DFT results

Q: What does an optimally tuned hybrid (PBE-based, with a spin-orbit correction) give for orthorhombic CaBiO₂Br (Cmcm, no. 63)?
A: The calculated difference between the minimum direct gap and the fundamental gap with the optimally tuned hybrid functional is 0.22 eV.